Cr4Al11 in P-1, at 4 GPa by PBEsol+DMFT → electronic specific heat coefficient Cel/T 35.02 mJ/(mol K²)
Ti₂VWN₂ in P4mm, no. 99, on the lattice of Ti2TaWN2 by PBEsol+DMFT → electronic specific heat coefficient Cel/T 17.052 mJ/(mol K²)
ScHfNi2 in Cmmm by PBEsol+DMFT → electronic specific heat coefficient Cel/T 9.064 mJ/(mol K²)
Y₄Ta₂Ga₃C₃ in C2/c, no. 15 by r²SCAN → hull distance 46 meV per atom, cohesive energy (E_coh) 5.98 eV/atom, DOS(EF) 0.28 per eV per atom, γ_bare 7.9 mJ/(mol K²), density 7.39 g/cm³, heat of formation with spin-orbit effects included -0.670 eV/atom
Hf₅ZnSb₃ in P6₃/mcm, no. 193 by a learned potential, harmonic, at constant volume, without any electrons' part, on a structure that the potential relaxed and DFT didn't → lattice specific heat Cv at 298 K (harmonic phonons, ML potential) 216.0 J/(mol K)
LaScIr2Al in I-4m2 by r²SCAN → hull distance 44 meV per atom, cohesive energy (E_coh) 6.10 eV/atom, DOS(EF) 0.61 per eV per atom, γ_bare 7.20 mJ/(mol K²), density 9.73 g/cm³, heat of formation with spin-orbit effects included -0.921 eV/atom
ThOs2P2 in Pnma by r²SCAN, quasi-harmonic to first order, at constant pressure, with the electrons' part, if any → Cp(300 K) from r2SCAN 113.0 J/(mol K)
TaNi₂Rh in P4/mmm, no. 123 by r²SCAN → hull distance 2 meV per atom, cohesive energy (E_coh) 6.12 eV/atom, DOS(EF) 0.15 per eV per atom, γ_bare 1.44 mJ/(mol K²), density 12.94 g/cm³, heat of formation with spin-orbit effects included -0.450 eV/atom
Ni₆ZnAl₅ in Cmmm, no. 65 by r²SCAN → hull distance 1 meV per atom, cohesive energy (E_coh) 4.55 eV/atom, DOS(EF) 0.43 per eV per atom, γ_bare 12.2 mJ/(mol K²), density 6.53 g/cm³
Ta₂Co in I4/mcm, no. 140, -1.5% uniaxial strain along [110] by PBEsol+DMFT → electronic specific heat coefficient Cel/T 6.066 mJ/(mol K²)
La₂ZnGa₂ in C2/m, no. 12 by r²SCAN → hull distance 14 meV per atom, cohesive energy (E_coh) 3.64 eV/atom, DOS(EF) 0.55 per eV per atom, γ_bare 6.50 mJ/(mol K²), density 6.51 g/cm³
Ba₂CaRuO₆ in Fm-3m, no. 225 by r²SCAN → hull distance 0.0 meV per atom, cohesive energy (E_coh) 5.38 eV/atom, DOS(EF) 0.60 per eV per atom, γ_bare 14.2 mJ/(mol K²), density 5.85 g/cm³
La2Ni3PtGe4 in P-4m2 by r²SCAN → hull distance 3 meV per atom, cohesive energy (E_coh) 5.09 eV/atom, DOS(EF) 0.54 per eV per atom, γ_bare 12.7 mJ/(mol K²), density 8.87 g/cm³, heat of formation with spin-orbit effects included -0.782 eV/atom
AgSe₃I in Pmna, no. 53 by r²SCAN+rVV10 → CV at 50 K 66.0 J/(mol K), CV at 100 K 97.5 J/(mol K), CV at 200 K 116.0 J/(mol K), CV at 298 K 120.5 J/(mol K), CV at 600 K 123.5 J/(mol K), CV at 1000 K 124.5 J/(mol K)
ordered Mg₀.₅Cd₀.₅O in R-3m, no. 166 by r²SCAN → CV at 50 K 5.6 J/(mol K), CV at 100 K 16.8 J/(mol K), CV at 200 K 33.8 J/(mol K), CV at 298 K 41.2 J/(mol K), CV at 600 K 47.4 J/(mol K), CV at 1000 K 49.0 J/(mol K)
NaMgScWO₆ in P2₁, no. 4 by r²SCAN, quasi-harmonic to first order, at constant pressure, with the electrons' part, if any → Cp(300 K) from r2SCAN 192 J/(mol K)